{"compound": "zinc oxide (11-20) deposited on RbLaO2(10-14)", "method": "r2SCAN+rVV10 with HSE06 band edges", "VBM of the film relative to the substrate [eV]": 0.559, "CBM of the film relative to the substrate [eV]": -1.66}
{"compound": "ScAl3C3(0001) deposited on magnesium fluoride (110)", "method": "r2SCAN+rVV10 with HSE06 band edges", "VBM of the film relative to the substrate [eV]": 6.53, "CBM of the film relative to the substrate [eV]": -2.37}